Calculated properties

With PBEsol, we obtain for L12 Mn3Sb in Pm-3m a conventional cell volume (4 atoms) of 53.02 Å³.

With r2SCAN+U, we obtain for Ca3PuTi4O12 in Pm a volume of the unit cell (Z = 1) of 228.0 Å³.